First-principles data

Within r²SCAN, Sr2NiH4 in I4/mmm is found to have a unit cell volume of 201.1 Å³, a number of atoms in the cell of 14 and a volume per atom of 14.36 Å³.
CaAl2Si2-type As2BaCd2 was studied in r²SCAN, where its unit cell volume (5 atoms) equals 138.5 Å³ and its volume per atom equals 27.70 Å³.
KAg3ZrSe4 in P-43m was studied in MACE-MPA-0+D3(BJ) (machine-learned potential), where its unit cell volume equals 263.8 Å³ and its number of formula units Z equals 1.
intermetallic Hf2Ti3Ni3Ga in P6_3/mcm, #193 was studied in PBE, where its unit cell volume equals 288.7 Å³ and its number of formula units Z equals 2.